{"formula": "CaY3", "sg": "Pmm2", "xc": "r2SCAN", "average volume per atom [Å3/atom]": 35}